Task: estimate the r²SCAN+rVV10 result for Sc3NiCu2 [P4/mmm].
Answer: unit cell volume (Z = 1) 97.82 Å³ and volume per atom 16.30 Å³

Task: estimate the r²SCAN result for Hf2VCN2 [P3m1].
Answer: conventional cell volume 65.56 Å³ and number of atoms in the cell 6

Q: What does r²SCAN+rVV10 give for CaZnAsF [R-3m]?
A: The volume of the unit cell (hexagonal axes, Z = 6) is 431.0 Å³.

Q: What does r²SCAN give for LaCuON [P4/nmm]?
A: The conventional cell volume is 115.2 Å³, the number of atoms in the cell is 8 and the volume per atom is 14.40 Å³.

Task: estimate the r²SCAN result for Ti2Au2Al3Ga [Fmmm].
Answer: cell volume V 503.4 Å³, number of formula units Z 4 and volume per atom 15.73 Å³

Task: estimate the MACE-MPA-0 (machine-learned potential) result for Tl2La2Sb2O [Imm2].
Answer: unit cell volume (14 atoms) 406.0 Å³

Q: What does LDA give for HfZrSi2O8 [I-4m2]?
A: The unit cell volume is 254.3 Å³ and the number of formula units Z is 2.

Task: estimate the HISS result for Pb3SnSe4 [C2/m].
Answer: conventional cell volume 457.8 Å³ and number of formula units Z 2

Task: estimate the GFN1-xTB (tight binding) result for SiSn [P3m1].
Answer: conventional cell volume 163.4 Å³ and number of formula units Z 3

Q: What does r²SCAN give for NbN [P4/nmm]?
A: The unit-cell volume (Z = 2) is 42.92 Å³ and the volume per atom is 10.73 Å³.

Q: What does EAM (force field) give for Mg4CuAg3Al4 [P2/m]?
A: The unit cell volume is 219.7 Å³ and the number of atoms in the cell is 12.

Q: What does r²SCAN+rVV10 give for Mg(OH)2 [Pmc21]?
A: The unit cell volume (Z = 4) is 160.4 Å³.

Q: What does HSE06 give for LaInO [P4/nmm]?
A: The volume of the unit cell is 148.7 Å³, the number of formula units Z is 2 and the volume per atom is 24.79 Å³.

Task: estimate the r²SCAN result for dilithium disulfide (LiS) [P63/mmc].
Answer: unit-cell volume 130.1 Å³ and number of atoms in the cell 8

Task: estimate the PET-OMat-S+D3(BJ) (machine-learned potential) result for Y4Sb2Te3 [P-43m].
Answer: unit cell volume (Z = 1) 351.5 Å³

Q: What does PBEsol give for TaMo3 [P4/nmm]?
A: The cell volume V is 126.8 Å³ and the number of formula units Z is 2.

Q: What does MACE-MPA-0 (machine-learned potential) give for BaCdSnH2 [P3m1]?
A: The cell volume V (5 atoms) is 105.5 Å³ and the volume per atom is 21.10 Å³.

Q: What does MACE-MPA-0+D3(BJ) (machine-learned potential) give for ordered InSb0.75As0.25 [Cm]?
A: The volume of the unit cell is 531.2 Å³ and the number of atoms in the cell is 16.

Q: What does PET-MAD-S 1.6 (machine-learned potential) give for In2AlBSb4 [Amm2]?
A: The volume of the unit cell (16 atoms) is 460.5 Å³.

Task: estimate the PBE result for L10 NiCu.
Answer: conventional cell volume 22.70 Å³ and number of formula units Z 1

Q: What does PBEsol give for VAl12 [Im-3]?
A: The volume of the unit cell (Z = 2) is 424.9 Å³ and the volume per atom is 16.34 Å³.

Task: estimate the MACE-MPA-0 (machine-learned potential) result for Fe5Ni2 [C2/m].
Answer: unit cell volume (14 atoms) 164.3 Å³ and volume per atom 11.74 Å³

Task: estimate the r²SCAN result for Hf4Co7Si6 [Im-3m].
Answer: volume of the conventional unit cell 446.4 Å³ and number of formula units Z 2

Q: What does r²SCAN give for CuV2Te4 [C2/m]?
A: The unit cell volume (14 atoms) is 331.0 Å³.